Q: What does r²SCAN give for tetragonal SrCu5In (space group I-4m2, No. 119)?
A: The width of the photon-energy range with hyperbolic dispersion is 0.00 eV and the absorptive part ε_2 of the interband dielectric function averaged from 800 to 2500 nm is 45.

Q: What does r²SCAN give for orthorhombic SrMg6Sn6 (space group Immm, No. 71)?
A: The width of the photon-energy range with hyperbolic dispersion is 0.00 eV and the absorptive part ε_2 of the interband dielectric function averaged from 800 to 2500 nm is 41.

Q: What does r²SCAN give for Mg8RuGa2 (space group C2/m)?
A: The width of the photon-energy range with hyperbolic dispersion is 0.00 eV and the absorptive part ε_2 of the interband dielectric function averaged from 800 to 2500 nm is 37.

Q: What does r²SCAN give for orthorhombic La2Pd5Ga3 (space group Ibam, No. 72)?
A: The width of the photon-energy range with hyperbolic dispersion is 0.00 eV and the absorptive part ε_2 of the interband dielectric function averaged from 800 to 2500 nm is 42.